With r²SCAN, we obtain for Mg5Si3 in I4/mcm (remark: metallic, and in good metals electrons carry most of the heat) a ratio of bulk modulus to shear modulus of 2.38, a longitudinal sound velocity of 6.35 km s⁻¹, a transverse speed of sound of 3.30 km s⁻¹, a Debye-averaged speed of sound of 3.69 km s⁻¹, a θD of 409 K and a theoretical minimum κL of 1.0 W/mK.
Calculations on monoclinic BiIn3S6 in P2_1/m with r2SCAN+rVV10 yield a ratio of bulk modulus to shear modulus of 1.83, a longitudinal sound velocity of 3.57 km s⁻¹, a transverse speed of sound of 2.01 km s⁻¹, a Debye-averaged speed of sound of 2.23 km s⁻¹, a θD of 234 K and a theoretical minimum κL of 0.52 W/mK.
Calculations on orthorhombic As3OSr3Ta in Pnma with r2SCAN+rVV10 yield a ratio of bulk modulus to shear modulus of 2.08, a longitudinal sound velocity of 3.97 km s⁻¹, a transverse speed of sound of 2.15 km s⁻¹, a Debye-averaged speed of sound of 2.40 km s⁻¹, a θD of 236 K and a theoretical minimum κL of 0.50 W/mK.
Calculations on Ba2CaCu3F14 in C2/c with r²SCAN yield a ratio of bulk modulus to shear modulus of 2.21, a longitudinal sound velocity of 4.81 km s⁻¹, a transverse speed of sound of 2.55 km s⁻¹, a Debye-averaged speed of sound of 2.85 km s⁻¹, a θD of 360 K and a theoretical minimum κL of 0.99 W/mK.
With r²SCAN, we obtain for cubic GePtSe in P2_13 a ratio of bulk modulus to shear modulus of 1.72, a longitudinal sound velocity of 4.82 km s⁻¹, a transverse speed of sound of 2.76 km s⁻¹, a Debye-averaged speed of sound of 3.06 km s⁻¹, a θD of 344 K and a theoretical minimum κL of 0.82 W/mK.
Calculations on monoclinic Ge4Ni2SnY4 in C2/m with r²SCAN (remark: metallic, and in good metals electrons carry most of the heat) yield a ratio of bulk modulus to shear modulus of 1.79, a longitudinal sound velocity of 4.93 km s⁻¹, a transverse speed of sound of 2.79 km s⁻¹, a Debye-averaged speed of sound of 3.10 km s⁻¹, a θD of 341 K and a theoretical minimum κL of 0.80 W/mK.
Calculations on cubic Ag4LaZn in F-43m with r²SCAN (remark: metallic, and in good metals electrons carry most of the heat) yield a ratio of bulk modulus to shear modulus of 3.43, a longitudinal sound velocity of 3.65 km s⁻¹, a transverse speed of sound of 1.67 km s⁻¹, a Debye-averaged speed of sound of 1.88 km s⁻¹, a θD of 205 K and a theoretical minimum κL of 0.52 W/mK.
Calculations on α-bismuth tantalate with r²SCAN yield a ratio of bulk modulus to shear modulus of 2.15, a longitudinal sound velocity of 4.33 km s⁻¹, a transverse speed of sound of 2.32 km s⁻¹, a Debye-averaged speed of sound of 2.59 km s⁻¹, a θD of 321 K and a theoretical minimum κL of 0.86 W/mK.